First-principles data

DFT-HSE06 gives a vacancy on the H sublattice in C28H16Cu2FeN12 (space group P-1) (Wyck. 2i, x/a = 0.17, y/b = 0.49, z/c = 0.91) a (-/0) acceptor level above the valence band of 1.55 eV and a (-/0) acceptor level below the conduction band of 1.17 eV. r²SCAN with HSE06 band edges gives N substituting for Se in CuInZrSe3 (space group Cmcm) (site (0, 0.37, 0.05), multiplicity 8, Wyckoff letter f) a (-/0) acceptor level above the valence band of 0.00 eV and a (-/0) acceptor level below the conduction band of 0.79 eV. As measured, SiC (4H, P63mc) has a defect level above the valence band of 0.3 eV (for B, acceptor). As measured, SiC (6H, P63mc) has a defect level above the valence band of 723 meV (for B, acceptor, cubic site c1). r²SCAN with HSE06 band edges predicts that B substituting for C in SiC (space group P3m1) (Wyckoff position 1b at (1/3, 2/3, 0.35)) (remark: further charges may be stable) has a (-/0) acceptor level above the valence band of 0.95 eV and a (-/0) acceptor level below the conduction band of 1.68 eV. DD-RSH-CAM predicts that a native O interstitial in δ-SrSiO3 has a (0/+) donor level above the valence band of 2.33 eV, a (0/+) donor level below the conduction band of 6.22 eV, a (-/0) acceptor level above the valence band of 4.50 eV, a (-/0) acceptor level below the conduction band of 4.06 eV, a (2-/-) double acceptor level above the valence band of 5.06 eV and a (2-/-) double acceptor level below the conduction band of 3.49 eV. r²SCAN with HSE06 band edges predicts that Sn substituting for Bi in DyBi2O4I (space group P4/mmm) (remark: 4f levels left out) has a (0/+) donor level above the valence band of 0.86 eV, a (0/+) donor level below the conduction band of 1.31 eV, a (-/0) acceptor level above the valence band of 1.25 eV and a (-/0) acceptor level below the conduction band of 0.92 eV. PBE0 predicts that a pair made of a Li interstitial defect and Y substituting for Hf in monoclinic HfO2 (space group P21/c) has a (0/+) donor level above the valence band of 0.67 eV. r²SCAN+rVV10 with HSE06 band edges gives a vacancy on the In sublattice in Cu2In2Te3S (space group C2) a (2-/-) double acceptor level above the valence band of 0.34 eV, a (2-/-) double acceptor level below the conduction band of 0.65 eV, a (3-/2-) triple acceptor level above the valence band of 0.65 eV and a (3-/2-) triple acceptor level below the conduction band of 0.34 eV. r²SCAN+rVV10 with HSE06 band edges gives Cl on O's site in WO(P2O7) (space group C2/m) (site 4i at 0.01 0 0.76) (remark: further charges may be stable) a (0/+) donor level above the valence band of 2.52 eV and a (0/+) donor level below the conduction band of 1.07 eV.